Simulation summary

We ran PBEsol+DMFT on SiTi in P4/mmm, No. 123 (on the lattice of TiAl) and found that its electronic specific heat coefficient C_el/T is 3.218 mJ/(mol K²). We ran PBEsol+DMFT on epsilon-NTi2 in P4_2/mnm, No. 136 and found that its electronic specific heat coefficient C_el/T is 4.575 mJ/(mol K²). When CNNbTa in Pmm2, No. 25 (on the lattice of TaWCN) is calculated with PBEsol+DMFT, the electronic specific heat coefficient C_el/T is 4.800 mJ/(mol K²). When GeO6V2 in C2/m, No. 12 is calculated with PBEsol+DMFT, the electronic specific heat coefficient C_el/T is 154.89 mJ/(mol K²). When BiPd6Sc in P4/mmm, No. 123 is calculated with PBEsol+DMFT, the electronic specific heat coefficient C_el/T is 6.584 mJ/(mol K²). We ran PBEsol+DMFT on In3Ir2RhZr3 in P-62m, No. 189 and found that its electronic specific heat coefficient C_el/T is 16.038 mJ/(mol K²). We ran PBEsol+DMFT on CoInSc3 in P6_3/mmc, No. 194 and found that its electronic specific heat coefficient C_el/T is 13.730 mJ/(mol K²). We ran PBEsol+DMFT on Si6Ti2W in C222, No. 21 (on the lattice of WMo2Si6) and found that its electronic specific heat coefficient C_el/T is 6.579 mJ/(mol K²).